First-principles data

Compound, Symmetry, Method, Remark, Result
WReTe2, P-6, r²SCAN+rVV10, the magnetic order is undecided, magnetic moment 0.21 μB per formula unit
Na3ScCr2S6, C2/m, r2SCAN, -, net magnetic moment 0.00 μB/formula unit
K2ZnSnTe4, I-42m, r²SCAN+rVV10, -, magnetic moment per formula unit 0.00 μB
AgSc2PuO8, C2/m, r2SCAN, -, total magnetic moment 0.00 μB/formula unit
CdMn2SSe2, Imm2, r2SCAN, not the ground state, net magnetic moment 10.00 μB per formula unit
stannite-type Cu2CdSnTe4, -, r²SCAN+rVV10, -, M_tot 0.00 μB per formula unit
Cr2TcO6, P42/mnm, r²SCAN+U, -, M_tot 7.00 μB per formula unit
YAgTe2, R-3m, r²SCAN+rVV10, -, total spin moment 0.00 μB/formula unit
Ta2Fe7, Fmmm, r2SCAN, -, magnetic moment per formula unit 15.10 μB
NiRhBi6, C2/m, r2SCAN, -, total spin moment per formula unit 0.00 μB
CdGaSbSe, R3m, r²SCAN+rVV10, -, net magnetic moment 0.00 μB/formula unit
TiMo2Au, P42/mmc, r2SCAN, -, magnetic moment 0.00 μB/formula unit
MoBr3Cl, C2/m, r²SCAN+U+rVV10, -, total spin moment per formula unit 2.0 μB
Re3As7, Im-3m, r²SCAN+rVV10, -, net magnetic moment 0.00 μB/formula unit
cadmium silicon phosphide, Pna21, r2SCAN, -, total spin moment 0.00 μB per formula unit
GaAl2F7, Pmc21, r2SCAN, -, magnetic moment per formula unit 0.00 μB
Li2Mn2(SO4)3, Cm, r²SCAN+U, -, net moment 0.00 μB/formula unit
Ta2MnFe, P4/mmm, LDA, -, net magnetic moment 0.67 μB/formula unit
Sr3Co2O5Cl2, I4/mmm, LDA, doubtful; other calculations of this phase find no net moment, net moment per formula unit 3.25 μB
YCrO3, Pnma, r²SCAN+U, -, magnetic moment 0.00 μB/formula unit
SmIrIn, Pnma, r2SCAN, 4f moments left out, magnetic moment 0.00 μB/formula unit
Mg4CdS5, I4/m, HSE06+D3, -, magnetic moment 0.00 μB/formula unit
Ti3O3N2, Cmcm, HSE06, -, total magnetic moment per formula unit 0.00 μB
Li2Ni3Co3TiO9, P31m, r2SCAN, -, magnetic moment per formula unit 3.00 μB